DFT results

a-HfLaZrOxNy (Hf:La:Zr = 53:38:9, O:N = 64:36)
functional: r2SCAN+rVV10
remark: a learned potential made the glass
ε_∞: 5.30
zero-frequency dielectric constant: 25.9

a-Sn0.53Ga0.25In0.22O1.77
functional: r2SCAN+rVV10
remark: a learned potential made the glass
ε_∞: 4.18
zero-frequency dielectric constant: 14.5

a-Si0.69La0.25Zr0.06O1.875
functional: r2SCAN+rVV10
remark: a learned potential made the glass
ε_∞: 2.80
zero-frequency dielectric constant: 9.62